First-principles data

At the DFT (PBEsol) level, LiHg2TlS4 (space group I-42m) shows a formation energy per atom of -0.4 eV per atom. According to r2SCAN+rVV10, Cs3 K3 Se4 Te2 (space group P-62m) has a formation energy per atom of -1.1 eV per atom. According to r2SCAN meta-GGA, Au1 In1 Mg1 (space group P-62m) has a formation energy per atom of -0.4 eV per atom. At the r2SCAN+rVV10 level, In1 Se6 Tl3 U2 (space group C2/m) shows a formation energy per atom of -1.0 eV per atom. At the MS-B86bl level, CH7B3O (space group P-1) (remark: doubtful: it includes the strain energy of another functional's geometry) shows a formation energy per atom of -0.1 eV per atom. According to r2SCAN meta-GGA, Os1 Tc1 (space group P-6m2) has a formation energy per atom of -0.1 eV per atom. At the DFT-LDA level, As1 Sb1 Se2 Te1 (space group Cm) (remark: doubtful: it includes the strain energy of another functional's geometry) shows a formation energy per atom of -0.1 eV per atom. According to DFT (PBEsol), ordered Cs2SeTe0.5S1.5 (space group Cc) (P1 order with 62% unlike pairs) (remark: doubtful: a label or description may not fit the structure that was computed) has a formation energy per atom of -0.8 eV per atom. According to revPBE, β-K2SO4-type Ba2SiO4 has a formation energy per atom of -2.8 eV per atom. As measured, it has a formation enthalpy of -549.03 kcal/mol, or -3.4012 eV/atom (298 K). At the r2SCAN meta-GGA level, I3 O9 Tl2 (space group P-1) shows a formation energy per atom of -0.5 eV per atom. At the SOGGA level, Lu2 Mg1 O6 Ti1 (space group P21/c) (remark: doubtful: it includes the strain energy of another functional's geometry) shows a formation energy per atom of -3.3 eV per atom. According to r2SCAN meta-GGA, CoMn4O8 (space group C2/m) has a formation energy per atom of -1.9 eV per atom. At the r2SCAN meta-GGA level, ordered In0.75Ga0.25Pa3N6 (space group Cm) shows a formation energy per atom of -1.5 eV per atom. According to r2SCAN meta-GGA, rock-salt LaN (space group Fm-3m) has a formation energy per atom of -1.6 eV per atom. When it is measured, the formation enthalpy is -299.4 kJ/mol, or -1.552 eV/atom (298 K). According to r2SCAN+rVV10, CsAlThSe4 (space group P21/m) has a formation energy per atom of -1.6 eV per atom. At the r2SCAN meta-GGA level, As31 B29 Ni1 Si2 (space group Cm) shows a formation energy per atom of -0.1 eV per atom.